{"compound": "CaAu2SnS4", "space_group": "I222", "method": "r2SCAN+rVV10", "convex hull distance ΔE_hull [meV per atom]": 90, "E_coh [eV per atom]": 3.95, "volumetric mass density [g/cc]": 5.81, "formation enthalpy with spin-orbit coupling [eV per atom]": -0.737}
{"compound": "abhurite (Sn21O6(OH)14Cl16)", "expt.": "density = 4.42 g/cm³", "method": "r²SCAN", "convex hull distance ΔE_hull [meV per atom]": 0.0, "E_coh [eV per atom]": 3.75, "volumetric mass density [g/cc]": 4.34, "formation enthalpy with spin-orbit coupling [eV per atom]": -1.221}
{"compound": "ThNH", "space_group": "F-43m", "method": "r²SCAN", "convex hull distance ΔE_hull [meV per atom]": 0.0, "E_coh [eV per atom]": 5.82, "volumetric mass density [g/cc]": 9.36, "formation enthalpy with spin-orbit coupling [eV per atom]": -1.466}
{"compound": "RbBeF3", "space_group": "P2_12_12_1", "method": "r²SCAN", "convex hull distance ΔE_hull [meV per atom]": 0.0, "E_coh [eV per atom]": 4.82, "volumetric mass density [g/cc]": 3.11}
{"compound": "Ba2InSn", "space_group": "P2_1/m", "method": "r²SCAN", "convex hull distance ΔE_hull [meV per atom]": 17, "E_coh [eV per atom]": 3.16, "volumetric mass density [g/cc]": 5.15, "formation enthalpy with spin-orbit coupling [eV per atom]": -0.735}
{"compound": "LiBaUSe3", "space_group": "P2_1/m", "method": "r2SCAN+rVV10", "convex hull distance ΔE_hull [meV per atom]": 23, "E_coh [eV per atom]": 4.81, "volumetric mass density [g/cc]": 6.00, "formation enthalpy with spin-orbit coupling [eV per atom]": -1.800}
{"compound": "Fe2SbBr8", "space_group": "C2/m", "method": "r2SCAN+U+rVV10", "convex hull distance ΔE_hull [meV per atom]": 94, "volumetric mass density [g/cc]": 4.20, "formation enthalpy with spin-orbit coupling [eV per atom]": -0.610}
{"compound": "Cs2TiOF4", "space_group": "Cmcm", "method": "r²SCAN", "convex hull distance ΔE_hull [meV per atom]": 18, "E_coh [eV per atom]": 4.88, "volumetric mass density [g/cc]": 4.02}
{"compound": "C11H12O3", "space_group": "C2", "method": "r2SCAN+rVV10", "convex hull distance ΔE_hull [meV per atom]": 213, "E_coh [eV per atom]": 4.90, "volumetric mass density [g/cc]": 1.47}
{"compound": "Rb2TlLaCl6", "space_group": "P2_1/c", "method": "r2SCAN+rVV10", "convex hull distance ΔE_hull [meV per atom]": 61, "E_coh [eV per atom]": 3.90, "volumetric mass density [g/cc]": 3.56, "formation enthalpy with spin-orbit coupling [eV per atom]": -2.266}
{"compound": "CuMgAuO4", "space_group": "Imma", "method": "r²SCAN", "convex hull distance ΔE_hull [meV per atom]": 93, "E_coh [eV per atom]": 3.96, "volumetric mass density [g/cc]": 6.21, "formation enthalpy with spin-orbit coupling [eV per atom]": -1.057}
{"compound": "RbCrP2S7", "space_group": "C2", "method": "r²SCAN", "convex hull distance ΔE_hull [meV per atom]": 0.0, "E_coh [eV per atom]": 3.61, "volumetric mass density [g/cc]": 2.58}
{"compound": "PbCuScS3", "space_group": "Cmcm", "method": "r²SCAN", "convex hull distance ΔE_hull [meV per atom]": 0.0, "E_coh [eV per atom]": 4.49, "volumetric mass density [g/cc]": 5.71, "formation enthalpy with spin-orbit coupling [eV per atom]": -1.173}
{"compound": "C6H8NO3P", "space_group": "P2_1", "method": "r2SCAN+rVV10", "convex hull distance ΔE_hull [meV per atom]": 132, "E_coh [eV per atom]": 4.87, "volumetric mass density [g/cc]": 1.61}
{"compound": "CsTe4", "space_group": "P2_1/c", "method": "r2SCAN+rVV10", "convex hull distance ΔE_hull [meV per atom]": 0.0, "E_coh [eV per atom]": 2.64, "volumetric mass density [g/cc]": 5.27, "formation enthalpy with spin-orbit coupling [eV per atom]": -0.477}
{"compound": "Tl2GeS3", "space_group": "C2/m", "expt.": "Tl2GeS3 (triclinic, P-1): density = 5.66 g/cm³ (directly measured density)", "method": "r2SCAN+rVV10", "convex hull distance ΔE_hull [meV per atom]": 11, "E_coh [eV per atom]": 3.49, "volumetric mass density [g/cc]": 6.34, "formation enthalpy with spin-orbit coupling [eV per atom]": -0.437}
{"compound": "BaHo2Te4", "space_group": "Pnma", "method": "r2SCAN+rVV10", "remark": "4f levels left out", "convex hull distance ΔE_hull [meV per atom]": 0.0, "volumetric mass density [g/cc]": 6.66, "formation enthalpy with spin-orbit coupling [eV per atom]": -1.816}
{"compound": "Ba6P3ICl2", "space_group": "C2/m", "method": "r2SCAN+rVV10", "convex hull distance ΔE_hull [meV per atom]": 17, "E_coh [eV per atom]": 4.22, "volumetric mass density [g/cc]": 4.20, "formation enthalpy with spin-orbit coupling [eV per atom]": -1.882}
{"compound": "K4InPu3O12", "space_group": "I4/mmm", "method": "r²SCAN", "convex hull distance ΔE_hull [meV per atom]": 43, "E_coh [eV per atom]": 4.96, "volumetric mass density [g/cc]": 6.60, "formation enthalpy with spin-orbit coupling [eV per atom]": -2.545}
{"compound": "KH2SeI", "space_group": "Pmma", "method": "r2SCAN+rVV10", "convex hull distance ΔE_hull [meV per atom]": 42, "E_coh [eV per atom]": 2.59, "volumetric mass density [g/cc]": 2.68, "formation enthalpy with spin-orbit coupling [eV per atom]": -0.636}
{"compound": "Ac2O2(CN2)", "space_group": "P-3m1", "method": "r²SCAN", "convex hull distance ΔE_hull [meV per atom]": 0.0, "E_coh [eV per atom]": 6.57, "volumetric mass density [g/cc]": 6.81, "formation enthalpy with spin-orbit coupling [eV per atom]": -2.287}
{"compound": "C8H14Cl4O5Sn2", "space_group": "P-1", "method": "r2SCAN+rVV10", "convex hull distance ΔE_hull [meV per atom]": 265, "E_coh [eV per atom]": 4.15, "volumetric mass density [g/cc]": 2.31, "formation enthalpy with spin-orbit coupling [eV per atom]": -0.491}
{"compound": "Tl2InPaS5", "space_group": "Cmc2_1", "method": "r2SCAN+rVV10", "convex hull distance ΔE_hull [meV per atom]": 41, "E_coh [eV per atom]": 4.34, "volumetric mass density [g/cc]": 6.32, "formation enthalpy with spin-orbit coupling [eV per atom]": -1.021}
{"compound": "KLiAgPS4", "space_group": "I-4", "method": "r²SCAN", "convex hull distance ΔE_hull [meV per atom]": 0.0, "E_coh [eV per atom]": 3.43, "volumetric mass density [g/cc]": 2.95}